Simulation summary

compound  symmetry  case  method  remark  result
tetragonal Bi2CoTi4  I4/mcm  -  r²SCAN  -  maximum phonon frequency 347 1/cm; first moment of the normalized phonon density of states 158 1/cm; first-moment Debye temperature 303 K; maximum phonon gap width Δω_max 0 1/cm; energy of zero-point lattice vibrations 29.4 meV per atom; gravimetric heat capacity at constant volume (298 K) 0.247 kJ/(kg K)
NaLiBeF4  Pnma  -  r²SCAN  -  gravimetric heat capacity at constant volume (298 K) 1.17 kJ/(kg K)
orthorhombic Al2AcN3  Cmc21  -  r²SCAN  -  V/N 13.6 Å³ per atom
rhombohedral BiCuRb2Cs3Sb  R3m  at 4 GPa  r²SCAN  -  V/N 36.1 Å³ per atom
rhombohedral TbNaSe2  R-3m  hole transport  HSE06  -  maximum PF/τ at 300 K with a Seebeck coefficient of at least 100 μV/K in magnitude 15 ×10¹⁰ W/(m K² s)
monoclinic Co2SiP  P21/c  -  r²SCAN  -  interband ε2 at 3 eV 12; interband ε2 at 5 eV 13
tetragonal Pd4Nb5As4(1 1 0)  I4/m  7.4 Å film  PBEsol  -  surface energy per unit area 1.59 J/m^2
Ca2IrPt3Al4  P-4m2  -  PBEsol  -  D(E) averaged from about 0.4 eV below to about 0.4 eV above EF 0.420 states/eV per atom
monoclinic Sb2AsS2  C2/m  inner-shell 2p3/2 electrons of S atoms  HSE06  -  binding energy relative to the valence band maximum 161.07 eV
Fm-3m BaS(100) on P63/mmc TlInS2(0001)  -  -  r2SCAN+rVV10  -  work of separation per unit area 0.246 J/m^2; minimum atom–atom distance between film and substrate 3.44 Å; dipole potential step across the interface -0.354 eV
orthorhombic IrRuY  Imma  -1.5% biaxial strain in the (001) plane  r²SCAN  -  lowest optical phonon frequency at Γ (imaginary shown as negative) 77.55 1/cm
monoclinic ordered Hf0.5Ti0.5I3  C2/m  -  r2SCAN+U+rVV10  -  splitting between the top valence band and the next same-spin band 0.07 eV
cubic Ni4RhTa  F-43m  -  HSE06  -  enthalpy of formation -0.20 eV per atom
tetragonal GaFeHf2  P4/mmm  -  r²SCAN  -  electric field gradient Vzz at Ga -2.78 ×10²¹ V/m²; asymmetry parameter η of the Ga EFG tensor 0.00; size of the Ga NMR quadrupolar coupling CQ 11.5 MHz; highest nuclear quadrupole resonance frequency of gallium 5.76 MHz
hexagonal AlMn4SiC2  P-6m2  -  r²SCAN  metallic, and in good metals electrons carry most of the heat  ratio of bulk modulus to shear modulus 1.94; speed of sound (longitudinal) 7.36 km s⁻¹; shear-wave speed cs 4.07 km s⁻¹; average acoustic velocity 4.53 km s⁻¹; Debye characteristic temperature 610 K; minimum lattice thermal conductivity 1.8 W m-1 K-1
Si24As30Te26Se20 glass (at.%)  -  -  r2SCAN with HSE06's shift  a learned potential made the glass  RI at 1550 nm 2.959
B3 AlP  -  aluminum self-interstitial  HSE06  -  transition level ε(+2/+3) measured from the VBM 0.88 eV; transition level ε(+2/+3) measured down from the CBM 1.41 eV; transition level ε(+1/+2) measured from the VBM 1.80 eV; transition level ε(+1/+2) measured down from the CBM 0.49 eV; transition level ε(0/+1) measured from the VBM 2.24 eV; transition level ε(0/+1) measured down from the CBM 0.05 eV
orthorhombic Nd2Li2Si3  Cmcm  -  r²SCAN  -  V/N 19.9 Å³ per atom
tetragonal WCo2Si3  P-4m2  -  PBEsol  -  bulk modulus K 216 GPa
monoclinic Ga4Au3Cu7  C2/m  -  r²SCAN  -  ⟨q_Bader⟩(Cu) 0.03 e; ⟨q_Bader⟩(Au) -0.61 e; ⟨q_Bader⟩(Ga) 0.41 e
Hf4BTe5  C2/m  -  r2SCAN+rVV10  -  number of 5p electrons per tellurium atom in filled states 4.3; mean energy of the filled tellurium 5p states measured from the Fermi level -2.77 eV
orthorhombic ZnIrRhY2  Imm2  -  r²SCAN  -  R(450 nm) 45 %; R(550 nm) 45 %; R(633 nm) 49 %; R(650 nm) 49 %
orthorhombic Pd17CdTe12  Amm2  -  r2SCAN+SOC  -  D(E) averaged from about 0.4 eV below to about 0.4 eV above EF 0.502 states/eV per atom
rhombohedral IrSr3KO6  R-3c  -  HSE06  -  computed electronic band gap 1.31 eV
tetragonal Sr5OS4  I4  -  r2SCAN+rVV10  -  electron effective mass for density of states calculations 1.1 m_e; effective density of states at the conduction band edge at 300 K 2.8e+19 per cm³; energy separation between the two lowest conduction bands 0.49 eV; effective mass (holes) 1.0 m_e; hole DOS effective mass 2.0 m_e; effective valence band density of states (300 K) 7.1e+19 per cm³
La3ZrPd12  P4/mmm  -  r²SCAN  -  number of 4d electrons per palladium atom in filled states 9.3; mean energy of the filled palladium 4d states measured from the Fermi level -2.91 eV
monoclinic Al3InAsSb3  Cm  -  PBEsol  -  lowest optical phonon frequency at Γ (imaginary shown as negative) 35.95 1/cm
Ta4MoRh  P4/mmm  -  r²SCAN  -  unscreened plasma frequency 5.03 eV; rms band velocity at the Fermi level 5.39 ×10⁵ m/s; resistivity–mean free path product (ρλ) 12.2 ×10⁻¹⁶ Ω m²; ωp,min 3.79 eV; maximum plasma frequency 5.55 eV; resistivity scaling figure of merit ρλ for the best axis 9.94 ×10⁻¹⁶ Ω m²
hexagonal Ta2CN  P-6m2  neutral antisite carbon on the nitrogen sublattice, 32-atom cell  vdW-DF-C09  -  D(E) averaged from about 0.4 eV below to about 0.4 eV above EF 0.538 states/eV per atom
rhombohedral CrMg5As4  R3m  -  r2SCAN+rVV10  -  V/N 20.4 Å³ per atom
hexagonal Co3Mo(11-21)  P-6m2  -  r²SCAN  -  workfunction 4.07 eV
monoclinic Ru3LiO8  P21/c  -  r²SCAN  -  effective electron mass at 2° to the c direction 4.3 m_e; electron effective mass along the b axis 10 m_e; electron effective mass at 2° from the normal to the bc plane 13 m_e